With r2SCAN, we obtain for KRhSe2O8 in R-3, No. 148 a unit cell volume (hexagonal axes) of 515.9 Å³, a number of formula units Z of 3 and a volume per atom of 14.33 Å³.
With MACE-MPA-0 (machine-learned potential), we obtain for BaSbO3 in C2/m, No. 12 a unit cell volume (20 atoms) of 319.2 Å³.
Calculations on SbBa3 in Fm-3m, No. 225 with PBE+D3(BJ) yield a unit cell volume (16 atoms) of 627.0 Å³.
Calculations on LaAgIn2 in R3m with optB88-vdW yield a unit cell volume (hexagonal axes, 12 atoms) of 306.0 Å³ and a volume per atom of 25.50 Å³.
Calculations on Ta2SrBaO6 in P4/mmm, No. 123 with MACE-MPA-0 (machine-learned potential) yield a unit cell volume of 137.5 Å³, a number of formula units Z of 1 and a volume per atom of 13.75 Å³.
Calculations on HfZr3S8 in Cmmm with r2SCAN yield a unit cell volume of 485.4 Å³, a number of formula units Z of 2 and a volume per atom of 20.22 Å³.
With MACE-MPA-0 (machine-learned potential), we obtain for HfSi2GeO8 in P-1 a unit cell volume of 113.3 Å³ and a number of formula units Z of 1.
Calculations on GaMn2LiO4 in I-42m, No. 121 with HISS (remark: not the ground state) yield a unit cell volume of 195.0 Å³ and a number of formula units Z of 2.